crystal, symmetry, functional, v_L (polycrystal) [km s⁻¹], S-wave velocity of the polycrystalline material [km s⁻¹], Debye temperature (elastic) [K]
rhombohedral intermetallic MnNi7, "R-3m, rhombohedral", PBEsol, 6.174, 3.311, 501.4